Simulation summary

Q: What does r2SCAN+D3(BJ) give for HfSn2PtSe8 in Cm?
A: The unit cell volume (Z = 2) is 602.9 Å³ and the volume per atom is 25.12 Å³.

Q: What does HSE06 give for ZrNbGaC in P6_3mc?
A: The conventional cell volume (8 atoms) is 123.4 Å³ and the volume per atom is 15.43 Å³.